DFT results

Fm-3m HfC(100) on Pnma Ba3GeO(010) by r2SCAN+rVV10 with HSE06 band edges (remark: this method failed a lab check: a barrier's change between two metals on one substrate) => electron barrier 0.658 eV, hole barrier -0.0780 eV